DFT results

At the DFT (PBE) level, trigonal Al3P2As (P3m1) shows a cell volume of 260.6 Å³ and a number of atoms in the cell of 12.
According to r2SCAN+D3(BJ)-ATM, tetragonal AgVGe (P4/nmm) has a cell volume of 96.73 Å³ and a number of atoms in the cell of 6.
According to DFT (PBEsol), trigonal Li2AgF3 (P-3m1) has a cell volume of 59.07 Å³ and a number of atoms in the cell of 6.
At the DFT (PBEsol) level, orthorhombic AuSn8Sb (C222) shows a cell volume (Z = 2) of 546.0 Å³.
At the r2SCAN+rVV10 level, monoclinic LaRuF7 (P21/c) shows a cell volume of 559.4 Å³ and a number of formula units Z of 4.
At the PET-OMat-S (machine-learned potential) level, AgAl3 (Cmmm) shows a cell volume of 134.2 Å³ and a number of atoms in the cell of 8.
According to r2SCAN+rVV10, tetragonal PuOBr (plutonium(III) oxybromide) (P4/nmm) has a cell volume (6 atoms) of 119.9 Å³.
According to r2SCAN meta-GGA, orthorhombic Mg4In2Ga (Cmcm) has a cell volume (Z = 4) of 631.1 Å³.
At the PET-MAD-S 1.6 (machine-learned potential) level, tetragonal Rh8CuAu (P4/m) shows a cell volume (Z = 1) of 139.2 Å³ and a volume per atom of 13.92 Å³.
According to r2SCAN+rVV10, C24H32N2O4 (P-1) has a cell volume of 505.3 Å³ and a number of formula units Z of 1.
According to MACE-MPA-0 (machine-learned potential), zinc-blende GaSb (F-43m) has a cell volume (Z = 4) of 238.7 Å³.
At the DFT (PBEsol) level, rhombohedral MgHg4S4Se (R3m) shows a cell volume (hexagonal axes) of 767.4 Å³ and a number of atoms in the cell of 30.
At the r2SCAN+rVV10 level, rock-salt tin antimonide (Fm-3m) shows a cell volume of 227.4 Å³ and a number of formula units Z of 4.
According to r2SCAN meta-GGA, monoclinic YNi3P2 (C2/m) has a cell volume of 479.5 Å³ and a number of atoms in the cell of 36.
At the r2SCAN meta-GGA level, monoclinic Sr6Gd2Al4O15 (C2) shows a cell volume of 786.8 Å³ and a number of atoms in the cell of 54.
According to MACE-MPA-0 (machine-learned potential), tetragonal TiMoRu3Co3 (P4mm) has a cell volume of 104.7 Å³, a number of formula units Z of 1 and a volume per atom of 13.08 Å³.
At the DFT (PBEsol) level, tetragonal WCr4 (I4/m) shows a cell volume (Z = 2) of 121.6 Å³.
According to r2SCAN+rVV10, triclinic Ca8Zn4Ge5Si3O28 (P1) has a cell volume of 605.8 Å³ and a number of atoms in the cell of 48.
At the PET-OMAD-S (machine-learned potential) level, tetragonal GaAlP2 (P-4m2) shows a cell volume of 81.18 Å³ and a number of atoms in the cell of 4.
According to SevenNet-0 (machine-learned potential), trigonal AgCuTi2 (P3m1) has a cell volume (Z = 1) of 65.35 Å³.
At the r2SCAN+rVV10 level, rhombohedral Na3ScBr6 (R3) shows a cell volume (hexagonal axes) of 849.9 Å³ and a number of atoms in the cell of 30.
According to r2SCAN meta-GGA, trigonal TiVRe10N6 (P3m1) has a cell volume (18 atoms) of 202.3 Å³.
At the DFT (PBEsol) level, rock-salt LaS (Fm-3m) shows a cell volume (8 atoms) of 195.9 Å³.
According to r2SCAN+rVV10, triclinic KBrCl3 (P1) has a cell volume of 295.1 Å³ and a number of formula units Z of 2.
At the r2SCAN meta-GGA level, C15 ScAl2 (Fd-3m) shows a cell volume (Z = 8) of 431.5 Å³.
According to r2SCAN meta-GGA, monoclinic AlH7B2P2O13 (C2/c) has a cell volume (100 atoms) of 872.0 Å³.
At the HSE06 hybrid DFT level, hexagonal SrRh3Zn2 (P6/mmm) shows a cell volume of 105.1 Å³ and a number of atoms in the cell of 6.
At the vdW-DF level, rhombohedral GeSn2C2 (R3m) shows a cell volume (hexagonal axes, 30 atoms) of 580.4 Å³ and a volume per atom of 19.35 Å³.
At the DFT (PBE) level, cubic NbSi2 (niobium disilicide) (Fm-3m) shows a cell volume (12 atoms) of 222.2 Å³.
According to r2SCAN meta-GGA, SrCaH2Cl2 (P4mm) has a cell volume of 108.7 Å³ and a number of formula units Z of 1.
At the rigid-ion Morse (force field) level, Zn2SiO4 (I-42d) shows a cell volume (Z = 4) of 317.2 Å³.
According to r2SCAN+U, TlCoF4 (P4/mbm) has a cell volume of 179.0 Å³, a number of formula units Z of 2 and a volume per atom of 14.92 Å³.